Computed values

Within DFT-r2SCAN, CsNa2LiH4 (Cmcm) is found to have a principal EFG component Vzz at the Cs site of 8.86 ×10²¹ V/m², a η of the EFG at Cs of 0.05, an abs(CQ) for Cs of 0.734 MHz, a highest Cs NQR frequency of 0.157 MHz, a principal EFG component Vzz at the Na site of 0.092 ×10²¹ V/m² and a η of the EFG at Na of 0.36. Within DFT-r2SCAN, Sc2InAl2 (P4/mbm) is found to have a principal EFG component Vzz at the Sc site of 3.70 ×10²¹ V/m², a η of the EFG at Sc of 0.24, an abs(CQ) for Sc of 19.7 MHz, a highest Sc NQR frequency of 4.19 MHz, a principal EFG component Vzz at the In site of 2.98 ×10²¹ V/m² and a η of the EFG at In of 0.00. Sc9In3O2 (P-3m1) was studied in DFT-r2SCAN, where its principal EFG component Vzz at the O site equals -0.04 ×10²¹ V/m², its η of the EFG at O equals 0.00, its abs(CQ) for O equals 0.025 MHz and its highest O NQR frequency equals 0.007 MHz. BiZnCrO5 (P21/c) was studied in r2SCAN+U, where its principal EFG component Vzz at the Bi site equals -46.3 ×10²¹ V/m², its η of the EFG at Bi equals 0.42, its abs(CQ) for Bi equals 472 MHz, its highest Bi NQR frequency equals 77.6 MHz, its principal EFG component Vzz at the Zn site equals 4.26 ×10²¹ V/m² and its η of the EFG at Zn equals 0.86. Cs4SnGe3Cl12 (Im-3m) was studied in r2SCAN+rVV10, where its principal EFG component Vzz at the Cs site equals 1.24 ×10²¹ V/m², its η of the EFG at Cs equals 0.00, its abs(CQ) for Cs equals 0.103 MHz, its highest Cs NQR frequency equals 0.022 MHz, its principal EFG component Vzz at the Sn site equals 0.00 ×10²¹ V/m² and its principal EFG component Vzz at the Ge site equals -2.21 ×10²¹ V/m². Rb2CaCdBr6 (P21/c) was studied in r2SCAN+rVV10, where its principal EFG component Vzz at the Rb site equals 1.25 ×10²¹ V/m², its η of the EFG at Rb equals 0.94, its abs(CQ) for Rb equals 4.03 MHz, its highest Rb NQR frequency equals 2.30 MHz, its principal EFG component Vzz at the Ca site equals 0.26 ×10²¹ V/m² and its η of the EFG at Ca equals 0.72. La4SeS5 (Immm) was studied in r2SCAN+rVV10, where its principal EFG component Vzz at the Se site equals -3.35 ×10²¹ V/m² and its η of the EFG at Se equals 0.64. Ti3BBi (P63/mmc) was studied in DFT-r2SCAN, where its principal EFG component Vzz at the Ti site equals 7.02 ×10²¹ V/m², its η of the EFG at Ti equals 0.72, its abs(CQ) for Ti equals 41.9 MHz, its highest Ti NQR frequency equals 8.49 MHz, its principal EFG component Vzz at the B site equals 0.75 ×10²¹ V/m² and its η of the EFG at B equals 0.00. Within DFT-r2SCAN, HfZrGe2 (R-3m) is found to have a principal EFG component Vzz at the Hf site of -0.47 ×10²¹ V/m², a η of the EFG at Hf of 0.00, an abs(CQ) for Hf of 38.1 MHz, a highest Hf NQR frequency of 8.17 MHz, a principal EFG component Vzz at the Zr site of 0.26 ×10²¹ V/m² and a η of the EFG at Zr of 0.00. TlAg2NiF8 (P2/m) was studied in r2SCAN+U, where its principal EFG component Vzz at the Tl site equals -15.8 ×10²¹ V/m², its η of the EFG at Tl equals 0.89, its principal EFG component Vzz at the Ag site equals -10.1 ×10²¹ V/m², its η of the EFG at Ag equals 0.06, its principal EFG component Vzz at the Ni site equals -2.93 ×10²¹ V/m² and its η of the EFG at Ni equals 0.10. Yb7Ni4Sn13 (P4/m) was studied in DFT-r2SCAN, where its principal EFG component Vzz at the Ni site equals -2.55 ×10²¹ V/m², its η of the EFG at Ni equals 0.42, its abs(CQ) for Ni equals 9.99 MHz and its highest Ni NQR frequency equals 5.14 MHz. BaSm2PdO5 (P4/mbm) was studied in DFT-r2SCAN, where its principal EFG component Vzz at the Ba site equals -7.11 ×10²¹ V/m², its η of the EFG at Ba equals 0.00, its abs(CQ) for Ba equals 40.6 MHz and its highest Ba NQR frequency equals 20.3 MHz. Within DFT-r2SCAN, SrCoRuAs2 (I-4m2) is found to have a principal EFG component Vzz at the As site of 2.51 ×10²¹ V/m², a η of the EFG at As of 0.29, an abs(CQ) for As of 18.8 MHz and a highest As NQR frequency of 9.55 MHz. Within r2SCAN+rVV10, Cs2CdI2Cl2 (I4/mmm) is found to have a principal EFG component Vzz at the I site of 28.7 ×10²¹ V/m², a η of the EFG at I of 0.00, an abs(CQ) for I of 478 MHz, a highest I NQR frequency of 143 MHz, a principal EFG component Vzz at the Cl site of 10.9 ×10²¹ V/m² and a η of the EFG at Cl of 0.17. Within r2SCAN+rVV10, Ca2InBi5 (Cmmm) is found to have a principal EFG component Vzz at the Ca site of -0.48 ×10²¹ V/m², a η of the EFG at Ca of 0.86, an abs(CQ) for Ca of 0.469 MHz, a highest Ca NQR frequency of 0.092 MHz, a principal EFG component Vzz at the In site of -3.62 ×10²¹ V/m² and a η of the EFG at In of 0.21. Within r2SCAN+rVV10, NiInHfTe3 (P21/m) is found to have a principal EFG component Vzz at the Ni site of 3.62 ×10²¹ V/m², a η of the EFG at Ni of 0.95, an abs(CQ) for Ni of 14.2 MHz, a highest Ni NQR frequency of 8.09 MHz, a principal EFG component Vzz at the In site of 3.58 ×10²¹ V/m² and a η of the EFG at In of 0.49. Sc2TeS (R3m) was studied in DFT-r2SCAN, where its principal EFG component Vzz at the Te site equals 5.84 ×10²¹ V/m², its η of the EFG at Te equals 0.00, its principal EFG component Vzz at the S site equals -1.83 ×10²¹ V/m², its η of the EFG at S equals 0.00, its abs(CQ) for S equals 3.08 MHz and its highest S NQR frequency equals 1.54 MHz. Rb2KBiBr6 (P21/c) was studied in r2SCAN+rVV10, where its principal EFG component Vzz at the Rb site equals -1.84 ×10²¹ V/m², its η of the EFG at Rb equals 0.58, its abs(CQ) for Rb equals 5.94 MHz, its highest Rb NQR frequency equals 3.13 MHz, its principal EFG component Vzz at the K site equals 0.62 ×10²¹ V/m² and its η of the EFG at K equals 0.24. Within DFT-r2SCAN, Cs6Rb2Au2O (C2/m) is found to have a principal EFG component Vzz at the Rb site of 2.40 ×10²¹ V/m², a η of the EFG at Rb of 0.01, an abs(CQ) for Rb of 7.76 MHz, a highest Rb NQR frequency of 3.88 MHz, a principal EFG component Vzz at the O site of -0.21 ×10²¹ V/m² and a η of the EFG at O of 0.43. Within DFT-r2SCAN, NbVW14 (Cmmm) is found to have a principal EFG component Vzz at the Nb site of 0.68 ×10²¹ V/m², a η of the EFG at Nb of 0.54, an abs(CQ) for Nb of 5.28 MHz, a highest Nb NQR frequency of 0.859 MHz, a principal EFG component Vzz at the V site of -1.03 ×10²¹ V/m² and a η of the EFG at V of 0.56. FrCuUS3 (Cmcm) was studied in r2SCAN+rVV10, where its principal EFG component Vzz at the Fr site equals 17.7 ×10²¹ V/m², its η of the EFG at Fr equals 0.78, its principal EFG component Vzz at the Cu site equals -0.90 ×10²¹ V/m², its η of the EFG at Cu equals 0.58, its abs(CQ) for Cu equals 4.81 MHz and its highest Cu NQR frequency equals 2.53 MHz. Within DFT-r2SCAN, Y2Pd3PtGe4 (P-4m2) is found to have a principal EFG component Vzz at the Y site of 2.01 ×10²¹ V/m² and a η of the EFG at Y of 0.25. Y2RuIrIn (Imm2) was studied in DFT-r2SCAN, where its principal EFG component Vzz at the Y site equals -6.36 ×10²¹ V/m², its η of the EFG at Y equals 0.41, its principal EFG component Vzz at the Ru site equals -6.02 ×10²¹ V/m², its abs(CQ) for Ru equals 67.0 MHz and its highest Ru NQR frequency equals 20.1 MHz. Within DFT-r2SCAN, Na7O2I2Cl (I4/mmm) is found to have a principal EFG component Vzz at the O site of -0.177 ×10²¹ V/m², a η of the EFG at O of 0.00, an abs(CQ) for O of 0.109 MHz, a highest O NQR frequency of 0.033 MHz, a principal EFG component Vzz at the I site of 0.88 ×10²¹ V/m² and a η of the EFG at I of 0.00.